First-principles data

[r2SCAN] Rh3Ti4 [R-3, No. 148]: enthalpy of formation = -0.71 eV atom⁻¹
[PBEsol] AuCuAgI2Br2 [Ama2, No. 40]: enthalpy of formation = -0.27 eV atom⁻¹
[PBE+D3] inverse spinel cobalt ferrite [Imma, No. 74] (remark: D3 may have made this false): enthalpy of formation = -1.19 eV atom⁻¹ [experiment: CoFe2O4 (cubic, Fd-3m): formation enthalpy = -1088.7 kJ/mol (298 K)]
[PBEsol] Sc5Sb4Te [I4/m]: enthalpy of formation = -1.05 eV atom⁻¹
[revTPSS] In2SrAs2 [P63/mmc, No. 194]: enthalpy of formation = -0.62 eV atom⁻¹
[LDA] CaZrP2O8 [P-3m1]: enthalpy of formation = -3.10 eV atom⁻¹
[r2SCAN] CuNi3Sc4 [P4/mmm, No. 123]: enthalpy of formation = -0.42 eV atom⁻¹
[r2SCAN+U] MnZn2SrF8 [I-4, No. 82]: enthalpy of formation = -3.06 eV atom⁻¹